First-principles data

- Ti2BeGe3Te (P4/nmm): DFT-r2SCAN net moment per formula unit 0.00 μB
- KPtAu (Imma): DFT-r2SCAN net moment per formula unit 0.00 μB
- K2WO3S (C2/m): DFT-r2SCAN net moment per formula unit 0.00 μB
- Mg3O2(SeO3) (P21/c): r2SCAN+rVV10 net moment per formula unit 0.00 μB